Crystal; Space group; Method; Result
SrYAgTe3; P21/m, no. 11; r²SCAN+rVV10; "formation energy relative to the convex hull 0.0 meV per atom; cohesive energy (E_coh) 4.26 eV per atom; volumetric mass density 5.89 g/cc; ΔH_f (incl. SOC) -1.420 eV per atom"
WMo4C5; P-6m2; GGA-PBEsol; "unit-cell parameter a 2.892 angstrom; cell length c 14.06 angstrom; volumetric mass density 10.23 g/cc; mean nearest-neighbor separation 2.182 angstrom"
Sc4NiRh2Zn; R-3m, no. 166; r²SCAN; "electron occupation of the 3d subshell per scandium atom 1.9; Sc 3d-band center vs. E_F (occupied states) -2.25 eV; electron occupation of the 3d subshell per nickel atom 8.9; Ni 3d-band center vs. E_F (occupied states) -2.06 eV; electron occupation of the 4d subshell per rhodium atom 8.4; Rh 4d-band center vs. E_F (occupied states) -2.85 eV"
MnFe4Ni15; P4/mmm, no. 123; r²SCAN; Mn local moment 3.57 μB